compound  theory  shortest film–substrate distance [Å]
Ni3Ge (100) deposited on Bi2O2Se (112)  r²SCAN+rVV10  1.98